Simulation summary

NpInTlCl6 [P4_2nm, No. 102]; r2SCAN+U; magnetic moment 0.33 μB per atom
orthorhombic copper germanate; PBEsol+SOC (remark: not the ground state); magnetic moment 0.20 μB per atom
PuCe2K3Te6 [C2/m, No. 12]; r2SCAN+rVV10; magnetic moment 0.58 μB per atom
molybdic oxide [C2/c, No. 15]; r²SCAN; magnetic moment 0.00 μB per atom
V2GaInO6 [Cm, No. 8]; r2SCAN+U; magnetic moment 0.20 μB per atom
CeTlSiS4 [P-1, No. 2]; r2SCAN+rVV10; magnetic moment 0.00 μB per atom
Pd4RuCo3Si4 [I-42m, No. 121]; HSE06; magnetic moment 0.35 μB per atom
CrF5 [P212121]; r2SCAN+U+rVV10; magnetic moment 0.00 μB per atom